Simulation summary

r2SCAN with HSE06 band edges predicts that v_O in scheelite-type MoO₄Sr in I4₁/a (remark: further charges may be stable) has a N_unpaired (q = +2) of 0.00, a N_unpaired (q = +1) of 1 and a N_unpaired (q = 0) of 0.00. r2SCAN with HSE06 band edges predicts that N on O's site in AlVO4 in C2/m (site 4i at 0.14 0 0.01) (remark: further charges may be stable) has a N_unpaired (q = +3) of 0.00, a N_unpaired (q = +2) of 1 and a N_unpaired (q = -1) of 0.00. r2SCAN with HSE06 band edges predicts that Ga_Ti in triclinic O₉P₂Ti₂ in P-1 (Wyckoff position 2i (0.14, 0.38, 0.31)) (remark: further charges may be stable) has a N_unpaired (q = 0) of 1 and a N_unpaired (q = -1) of 0.00. r2SCAN with HSE06 band edges predicts that v_Ge in scheelite GeO₄Zr has a N_unpaired (q = +2) of 0.00, a N_unpaired (q = +1) of 1, a N_unpaired (q = 0) of 0.00, a N_unpaired (q = -1) of 1, a N_unpaired (q = -2) of 0.00 and a N_unpaired (q = -4) of 0.00. r2SCAN+rVV10 with HSE06 band edges predicts that Si_P in triclinic CuP₁₀ in P-1 (Wyckoff position 2i (0.5, 0.63, 0.25)) has a N_unpaired (q = 0) of 1 and a N_unpaired (q = -1) of 0.00. r2SCAN with HSE06 band edges predicts that Va_V in orthorhombic Mg₂N₃V in Cmc2₁ (remark: further charges may be stable) has a N_unpaired (q = +3) of 0.00, a N_unpaired (q = +1) of 0.00, a N_unpaired (q = 0) of 1 and a N_unpaired (q = -3) of 2. r2SCAN with HSE06 band edges gives C_N in orthorhombic InMg₂N₄Sb in Pmn2₁ (site at 0 0.35 0.1, multiplicity 2, Wyckoff letter a) a N_unpaired (q = +3) of 0.00, a N_unpaired (q = +2) of 1, a N_unpaired (q = +1) of 0.00, a N_unpaired (q = 0) of 1 and a N_unpaired (q = -1) of 0.00. r2SCAN with HSE06 band edges gives Cu_Al in 2H-AlCuO₂ (remark: further charges may be stable) a N_unpaired (q = 0) of 2, a N_unpaired (q = -1) of 1 and a N_unpaired (q = -2) of 0.00. r2SCAN with HSE06 band edges predicts that Se vacancy in Ag2AlBSe4 in I-4 has a N_unpaired (q = +2) of 0.00, a N_unpaired (q = 0) of 0.00, a N_unpaired (q = -1) of 1 and a N_unpaired (q = -2) of 0.00. r2SCAN with HSE06 band edges predicts that Cl on O's site in delta′-SrSiO3 in P21/c (site 4e at 0.4 0.63 0.55) has a N_unpaired (q = +1) of 0.00, a N_unpaired (q = 0) of 1 and a N_unpaired (q = -1) of 0.00. r2SCAN+rVV10 with HSE06 band edges predicts that Sn_In in tetragonal Ag₂AlInTe₄ in I-4 has a N_unpaired (q = +1) of 0.00, a N_unpaired (q = 0) of 1 and a N_unpaired (q = -1) of 0.00.